{"compound": "CoSbS", "space_group": "P213", "method": "strained cells' stresses (r2SCAN+rVV10)", "longitudinal elastic stiffness given to AMSET [GPa]": 252}